First-principles data

compound & symmetry & method & result \\
\hline
V2WMn & P4/mmm & DFT-r2SCAN & V$_{zz}$(Mn) -2.48 ×10²¹ V/m²; asymmetry parameter of the electric field gradient at Mn 0.00; Mn quadrupolar coupling constant C$_Q$ (absolute value) 19.8 MHz; highest pure quadrupole resonance frequency of manganese 5.95 MHz \\
La-Ni compound La$_5$Ni$_2$ & C2/c, no. 15 & DFT-r2SCAN & N_5d(E$_F$) of La in states/(eV·La atom) 1.04; N_4f(E$_F$) of La in states/(eV·La atom) 0.11; N_3d(E$_F$) of Ni in states/(eV·Ni atom) 0.29 \\